Crystal & Symmetry & Functional & Volume-normalized absorption cross section of a small nanosphere in water (400–700 nm) [μm²/μm³] & Volume-normalized absorption cross section of a small nanosphere in water (700–1350 nm) [μm²/μm³] \\
\hline
Ta2PdS5 & C2/m & DFT-r2SCAN & 8.6 & 6.4 \\
Ba1 In2 Rh2 & I4/mmm & DFT-r2SCAN & 24 & 5.7 \\
Ca1 Ir9 Y2 & R$\bar{3}$m & DFT-r2SCAN & 12 & 3.4 \\
Al3 Pt1 Sc3 Sn2 & P$\bar{6}$2m & DFT-r2SCAN & 12 & 4.2 \\
Ca1 Zn11 & I4$_1$/amd & DFT-r2SCAN & 7.5 & 2.5 \\
Ba2 Ge3 In1 Zn4 & P$\bar{4}$m2 & DFT-r2SCAN & 12 & 6.9 \\
Cu2 Ni1 Y2 & C2/m & DFT-r2SCAN & 21 & 5.2 \\
As4 Cd2 Si1 Sn1 & I$\bar{4}$2m & r2SCAN+rVV10 & 5.4 & 2.6 \\
Mo4 Rh1 Ta5 & P4/mmm & DFT-r2SCAN & 12 & 3.8 \\
LuPb2 & I4/mmm & DFT-r2SCAN & 16 & 3.6 \\
Ga1 Ge1 Pt6 Sr2 & C2/m & DFT-r2SCAN & 15 & 6.1 \\
Bi1 Pd2 Sc1 & Fm$\bar{3}$m & DFT-r2SCAN & 17 & 4.0 \\
Ca1 Pd1 Pt2 & R$\bar{3}$m & DFT-r2SCAN & 19 & 4.1 \\
Y2AuZn3Al4 & P-4m2 & DFT-r2SCAN & 13 & 5.7 \\
Cu1 La1 Pt1 & P$\bar{6}$m2 & DFT-r2SCAN & 14 & 6.7 \\
Ag1 Ge1 Sr1 & Imm2 & DFT-r2SCAN & 11 & 3.9 \\
ScNi4P2 & P42/mnm & DFT-r2SCAN & 20 & 6.0 \\
Ba1 Ca2 Si6 & Immm & DFT-r2SCAN & 13 & 6.9 \\
Ba1 Ga4 Ir2 Pd1 & R$\bar{3}$m & DFT-r2SCAN & 22 & 5.2 \\
Co1 Cu1 Ni2 & R$\bar{3}$m & DFT-r2SCAN & 15 & 3.5 \\
Al1 B1 & R3m & DFT-r2SCAN & 9.0 & 2.3 \\
La1 Mg6 Sr5 & Immm & DFT-r2SCAN & 32 & 8.7 \\
C3 Hf4 Mo1 N2 & R$\bar{3}$m & DFT-r2SCAN & 23 & 5.1 \\
Ba4 Pd3 & I$\bar{4}$3d & DFT-r2SCAN & 18 & 8.2 \\